Calculations on Hf2CrZn [P4/mmm] with DFT-r2SCAN yield a reflectance at a wavelength of 450 nm of 50 %, a reflectance at a wavelength of 550 nm of 50 %, a reflectance at a wavelength of 633 nm of 51 % and a reflectance at a wavelength of 650 nm of 51 %.
With r2SCAN+rVV10, we obtain for Tl2In3I5 [C2/m] an energy above the convex hull of 46 meV/atom, a cohesive energy per atom of 2.55 eV per atom, a density of 5.58 g/cm^3 and a formation energy with SOC of -0.514 eV per atom.
Calculations on ZrTiPt [P4/nmm] with MS1 yield an average volume per atom of 17.9 Å^3/atom.
Calculations on MnP-type rhodium monosilicide with phonons alone in r2SCAN, at 300 K yield a r2SCAN electron mean free path at room temperature, including any spin-orbit correction of 6.2 nm and an intrinsic (phonon-limited) resistivity ρ_e-ph at room temperature (r²SCAN plus SOC correction, if any) of 50.64 μΩ·cm.
Calculations on Li₂SiTe₃ [Imm2, No. 44] with DFT-HSE06 yield a density of 4.017 g/cm^3, an average nearest-neighbor distance ⟨d_NN⟩ of 2.565 angstrom, a unit-cell parameter a of 4.171 angstrom, a length of lattice vector b of 13.03 angstrom, a cell length c of 6.459 angstrom and an average distance from the Si site to its 4 nearest neighbors of 2.546 angstrom.
With r2SCAN shifted to the HSE06 gap, we obtain for Ba₂Ta₂O₇ [Imma, No. 74] an energy at which direct absorption first reaches 1 per micrometre of 5.04 eV, a computed absorption onset relative to the band gap of 0.53 eV, an energy at which direct absorption first reaches 10 per micrometre of 5.45 eV, an α_dir(589 nm) of 0.00 per μm and an ideal solar cell efficiency for a 0.5 μm thick absorber with direct absorption only of 0.0 %.
With r2SCAN with spin–orbit coupling, we obtain for electrons in the conduction band of BiZnF₅ [C2/c, No. 15] a maximum PF/τ at room temperature of 8.2 ×10¹⁰ W/(m K² s), a maximum PF/τ at 600 K of 17 ×10¹⁰ W/(m K² s) and a maximum PF/τ at 900 K of 20 ×10¹⁰ W/(m K² s).
With DFT-r2SCAN, we obtain for TiNbMnRh [P4mm] a d ln μ/d ln V of the magnetic moment μ of 1.54 and a modulus of hydrostatic compression of 151 GPa.
With an optimally tuned hybrid (PBE-based, with a spin-orbit correction), we obtain for tetragonal scheelite bismuth orthovanadate a computed difference between the minimum direct gap and the fundamental gap with the optimally tuned hybrid functional of 0.08 eV.
With r2SCAN+rVV10, we obtain for NpAsTe [P21/m] a resistivity–mean free path product along the worst axis of 160 ×10⁻¹⁶ Ω m².
With rVV10, we obtain for HfZrSe₂Te₂ [P-3m1, No. 164] (+0.5% equibiaxial strain in (0001)) a lowest optical phonon frequency at Γ (imaginary shown as negative) of 21.99 cm^-1.
Calculations on La₂MnFe₃As₄ [P-4m2, No. 115] with DFT-r2SCAN (remark: not the ground state) yield a density of 7.236 g/cm^3, an average nearest-neighbor distance ⟨d_NN⟩ of 2.596 angstrom, a unit-cell parameter a of 4.272 angstrom, a cell length c of 10.06 angstrom and a mean first-shell distance at the Fe site of 2.468 angstrom.